[HSEsol] Cu3AlRh2O6 in C2/m (remark: doubtful: it includes the strain energy of another functional's geometry): formation energy referenced to the R-3m phases of CuRhO2 and CuAlO2 = -2.558 meV/atom